Task: estimate the r2SCAN+U result for Rb2YPuO6 (#225).
Answer: principal component of the electric field gradient at the rubidium site 0.00 ×10²¹ V/m², principal component of the electric field gradient at the yttrium site 0.00 ×10²¹ V/m², principal component of the electric field gradient at the plutonium site 0.00 ×10²¹ V/m², principal component of the electric field gradient at the oxygen site 5.23 ×10²¹ V/m², EFG asymmetry (O) 0.00 and modulus of the oxygen nuclear quadrupole coupling e²Qq/h 3.24 MHz

Task: estimate the DFT-r2SCAN result for La2Ni2Rh (#71).
Answer: volume per atom 20 Å³ per atom

Q: What does r2SCAN+rVV10 give for MgAg3Sn (#63)?
A: The mass density is 8.34 g/cm^3, the ΔE vs. competing phases is 30 meV/atom, the atomisation energy per atom is 3.02 eV/atom and the DOS at the Fermi level is 0.27 per eV per atom.

Q: What does MVS give for CdTlAsSe (#160)?
A: The electron effective mass is 0.05 m0.

Q: What does DFT-HSE06 give for CaHfNi2 (#123)?
A: The lowest zone-center optical phonon frequency (negative if imaginary) is 82.96 1/cm.

Q: What does r2SCAN+D3(BJ) give for 2H-WSe2 (P63/mmc) (-1% uniaxial strain along [11-20])?
A: The strain averaged over the two transverse directions is 0.186 %.

Q: What does r2SCAN+rVV10 give for C8H22I6N2Pb (#14)?
A: The electron occupation of the 2p subshell per nitrogen atom is 3.7, the centre of gravity of the occupied N 2p states with respect to the top of the valence band is -8.63 eV, the electron occupation of the 1s subshell per hydrogen atom is 0.6, the centre of gravity of the occupied H 1s states with respect to the top of the valence band is -6.10 eV, the electron occupation of the 6s subshell per lead atom is 2.0 and the centre of gravity of the occupied Pb 6s states with respect to the top of the valence band is -6.94 eV.

Q: What does SevenNet-l3i5 (machine-learned potential) give for CaTiS3 (#221)?
A: The polycrystalline longitudinal sound velocity is 6.457 km s⁻¹, the transverse sound velocity vt of the polycrystalline aggregate is 3.033 km s⁻¹ and the elastic Debye temperature θD is 365.3 K.

Task: estimate the DFT-r2SCAN result for Ti4C3N (#221).
Answer: electron-phonon coupling strength 0.36, share of the total EPC constant due to the three lowest-frequency phonon branches 21 %, SC transition temperature (Tc) 0.32 K, anisotropic Tc 0.42 K, critical temperature Tc estimated with McMillan's equation 0.37 K and Allen-Dynes superconducting critical temperature 0.38 K

Q: What does DFT-r2SCAN give for chalcopyrite ZnSnN2 (#122) (at 600 K)?
A: The 50% thermal conductivity accumulation frequency at 100 nm grain size is 104 1/cm and the 90% thermal conductivity accumulation frequency at 100 nm grain size is 185 1/cm.

Q: What does DFT-r2SCAN give for TiTcO4 (#12)?
A: The net magnetic moment μ is 0.0 Bohr magnetons per atom.

Q: What does DFT-r2SCAN give for SrPd3Ag2 (#191)?
A: The high-energy cut-off of the phonon spectrum is 30 meV.

Task: estimate the DFT-r2SCAN result for half-Heusler TiIrSb (F-43m).
Answer: static dielectric constant 24

Task: estimate the DFT-HSE06 result for Rb2NaZrOF5 (#107).
Answer: calculated band gap 6.9 eV

Q: What does r2SCAN+rVV10, against HSE06's band edges give for a Co_i center in Sb2AsS2 (#12)?
A: The donor level below the CBM is 0.09 eV, the acceptor energy level EA measured from the top of the valence band is 0.61 eV and the trap depth of the deepest defect level, relative to the nearest band edge is 0.09 eV.

Task: estimate the r2SCAN+rVV10 with HSE06 band edges result for a Pm-3m cesium auride (110)/Fd-3m calcium pyrotantalate (110) stack.
Answer: valence band lineup (CsAu measured from Ca2Ta2O7) 1.42 eV and conduction band lineup (CsAu measured from Ca2Ta2O7) -1.22 eV